cubic SrMoO3, (310) face, terminated by half a plane of O, with MoO (out of SrMoO) and 2 O beneath / DFT-r2SCAN / electron work function: 3.56 eV